Computed values

r2SCAN predicts that monoclinic Ca2YHfP4 [P2/m] has a worst-axis ρ0λ of 45.1 ×10⁻¹⁶ Ω m².
r2SCAN gives tetragonal Ti2Pt9Ge [P4/mmm] a worst-axis ρ0λ of 47.0 ×10⁻¹⁶ Ω m².
r2SCAN predicts that orthorhombic Ca3Pd3Al [Cmcm] has a worst-axis ρ0λ of 30.6 ×10⁻¹⁶ Ω m².
r2SCAN gives AgAu [Pmma] a worst-axis ρ0λ of 10.6 ×10⁻¹⁶ Ω m².
r2SCAN predicts that monoclinic ScZrFe2Si2C [Cm] has a worst-axis ρ0λ of 50.0 ×10⁻¹⁶ Ω m².
r²SCAN+U gives orthorhombic TlNiO3 [Pnma] a worst-axis ρ0λ of 42.4 ×10⁻¹⁶ Ω m² and a degree of spin polarization of the current of 100 %.
r2SCAN predicts that monoclinic Pu2Tc2Ge2C [C2/m] has a worst-axis ρ0λ of 35.8 ×10⁻¹⁶ Ω m².
r2SCAN predicts that rhombohedral Ni2GaAl4 [R-3m] has a worst-axis ρ0λ of 15.0 ×10⁻¹⁶ Ω m².
r2SCAN predicts that La2IrIn [Cmcm] has a worst-axis ρ0λ of 41.7 ×10⁻¹⁶ Ω m².
r2SCAN gives tetragonal HfZrPd [I4mm] a worst-axis ρ0λ of 13.1 ×10⁻¹⁶ Ω m².
r2SCAN gives orthorhombic Sc2Pd5Ag [Pbam] a worst-axis ρ0λ of 23.6 ×10⁻¹⁶ Ω m².
r2SCAN predicts that rhombohedral CaMgZn17 [R3m] has a worst-axis ρ0λ of 15.3 ×10⁻¹⁶ Ω m².
r2SCAN predicts that orthorhombic LuRuB4 [Pbam] has a worst-axis ρ0λ of 33.1 ×10⁻¹⁶ Ω m².
r2SCAN gives tetragonal Sc4IrIn3 [P4/mmm] a worst-axis ρ0λ of 33.6 ×10⁻¹⁶ Ω m².
r2SCAN gives rhombohedral MoGa5 [R-3c] a worst-axis ρ0λ of 20.6 ×10⁻¹⁶ Ω m².
r2SCAN predicts that orthorhombic La4Ni3Pd [Pmm2] has a worst-axis ρ0λ of 20.5 ×10⁻¹⁶ Ω m².
r2SCAN predicts that monoclinic Zr5Bi2 [C2/c] has a worst-axis ρ0λ of 40.0 ×10⁻¹⁶ Ω m².
r2SCAN predicts that hexagonal HfMn6Si6 [P6/mmm] has a worst-axis ρ0λ of 49.8 ×10⁻¹⁶ Ω m².
r2SCAN gives monoclinic V4Mo5 [C2/m] a worst-axis ρ0λ of 9.58 ×10⁻¹⁶ Ω m².
r2SCAN gives orthorhombic Pr2Pt3Si5 [Ibam] a worst-axis ρ0λ of 50.7 ×10⁻¹⁶ Ω m².
r2SCAN gives monoclinic Yb5Pt2 [C2/c] a worst-axis ρ0λ of 44.0 ×10⁻¹⁶ Ω m².
r2SCAN gives SrPd2Pt3 [P6/mmm] a worst-axis ρ0λ of 14.9 ×10⁻¹⁶ Ω m².
r2SCAN predicts that orthorhombic Ca3Pt2Sn7 [Cmmm] has a worst-axis ρ0λ of 37.6 ×10⁻¹⁶ Ω m².
r2SCAN predicts that TiPd3Pt6 [P21/m] has a worst-axis ρ0λ of 16.9 ×10⁻¹⁶ Ω m².